Computed values

GaIn3Pt4Nb4 [P-43m] / PBEsol / unit cell volume: 232.6 Å³ / number of atoms in the cell: 12 / volume per atom: 19.38 Å³
RuMn2Ge [F-43m] / PBEsol (remark: doubtful) / unit-cell volume (Z = 4): 197.1 Å³
TaZrSe4 [C2/m] / r²SCAN+rVV10 / unit cell volume: 285.4 Å³ / number of formula units Z: 2
AgCuI2 [P3m1] / r2SCAN / unit cell volume (4 atoms): 124.2 Å³
In2S2Se [R-3m] / r²SCAN+D3(BJ) / unit cell volume (hexagonal axes, Z = 3): 349.8 Å³
TiZrSi2 [Cmmm] / r2SCAN / conventional cell volume: 130.5 Å³ / number of formula units Z: 2
titanium dioxide [P6222] / PET-MAD-S 1.6 (machine-learned potential) / volume of the conventional unit cell (9 atoms): 177.8 Å³
Al3GaNi4La2 [P-4m2] / mBEEF / cell volume: 172.5 Å³ / number of formula units Z: 1 / volume per atom: 17.25 Å³